Computed values

Calculations on SnGe3 (space group Cmcm) with MACE-MPA-0 (machine-learned potential) yield a volume of the unit cell of 415.3 Å³ and a number of formula units Z of 4. With GGA-PBEsol, we obtain for Ta5Mn4Rh (space group P4/mmm) a unit cell volume (10 atoms) of 142.1 Å³ and a volume per atom of 14.21 Å³. With HISS, we obtain for HfTiNiSi2 (space group Pmc21) a volume of the unit cell (10 atoms) of 144.3 Å³. With MACE-MPA-0 (machine-learned potential), we obtain for Ga2Al2B2Sb5P (space group C2) a unit cell volume of 574.5 Å³ and a number of atoms in the cell of 24. Calculations on Ti3Ni4 (space group I4/mmm) with r²SCAN yield a conventional cell volume of 181.0 Å³ and a number of formula units Z of 2. With r2SCAN+rVV10, we obtain for Pd3Hg5Te (space group Pnma) a unit-cell volume (36 atoms) of 772.2 Å³. With GGA-PBE, we obtain for Cd3STe2 (space group I-4m2) a unit-cell volume of 392.7 Å³ and a number of atoms in the cell of 12. With HSE, we obtain for MgHgZn2S4 (space group Cm) a unit cell volume of 352.9 Å³, a number of formula units Z of 2 and a volume per atom of 22.06 Å³. With r2SCAN+rVV10, we obtain for Ga5AlSb5As (space group P3m1) a cell volume V of 330.5 Å³, a number of atoms in the cell of 12 and a volume per atom of 27.54 Å³. With BEEF-vdW, we obtain for CsRbNiO2 (space group Cmcm) a cell volume V (Z = 4) of 530.3 Å³ and a volume per atom of 26.52 Å³. Calculations on Sc2TiGaC (space group P4/mmm) with PET-OMat-S (machine-learned potential) yield a unit-cell volume of 83.67 Å³ and a number of formula units Z of 1. Calculations on CaAg3Ga2 (space group Cmmm) with HSE yield a cell volume (Z = 2) of 239.5 Å³ and a volume per atom of 19.96 Å³. With HSE, we obtain for Y3GaO6 (space group Cmc21) a volume of the conventional unit cell of 528.0 Å³, a number of formula units Z of 4 and a volume per atom of 13.20 Å³. With OFR2, we obtain for MgNi2P2 (space group Fmmm) a conventional cell volume (20 atoms) of 260.8 Å³. With optB88-vdW, we obtain for MnIrSn (space group F-43m) a cell volume (12 atoms) of 231.6 Å³ and a volume per atom of 19.30 Å³. With r2SCAN+rVV10, we obtain for Sc3SbTe3 (space group I4132) a cell volume of 1597 Å³ and a number of formula units Z of 8.